Calculated properties

When Y$_{2}$GeSe in No. 166 is calculated with r2SCAN+rVV10, the shortest Y–Ge distance is 2.86 Å and the shortest Y–Se distance is 2.97 Å. When Ca2HgSb in Amm2 is calculated with r2SCAN+rVV10, the shortest Hg–Sb distance is 3.06 Å and the shortest Ca–Hg distance is 3.09 Å. We ran r2SCAN+U+rVV10 on WI$_{2}$Cl$_{2}$ in No. 65 and found that its shortest W–Cl distance is 2.33 Å and its shortest W–I distance is 2.81 Å. When Ba2V3F12 in P-1 is calculated with r2SCAN+U, the shortest V–F distance is 1.91 Å and the shortest Ba–F distance is 2.65 Å. We ran r2SCAN+rVV10 on C$_{21}$H$_{10}$BrClMnNO$_{4}$ in No. 2 and found that its shortest Mn–Br distance is 2.52 Å. When MnBaO$_{2}$At in No. 63 is calculated with r2SCAN+U+rVV10, the shortest Mn–O distance is 1.90 Å, the shortest Ba–O distance is 2.70 Å and the shortest Mn–At distance is 3.42 Å. We ran DFT-r2SCAN on Mn$_{4}$V$_{5}$Ti in No. 123 and found that its shortest V–Mn distance is 2.57 Å and its shortest Ti–V distance is 2.72 Å. When Ho1 Ru2 Si2 in #139 is calculated with DFT-r2SCAN, the shortest Ru–Si distance is 2.36 Å and the shortest Ho–Ru distance is 3.15 Å.